Formula, Space group, Method, "Electrons per atom (filled shells, Pd 4d)", "Band centre from the Fermi level (filled shells, Pd 4d) [eV]", "Electrons per atom (filled shells, Al 3p)", "Band centre from the Fermi level (filled shells, Al 3p) [eV]"
Sr3Pd2Al, P21/c, DFT-r2SCAN, 9.6, -3.06, 2.5, -2.32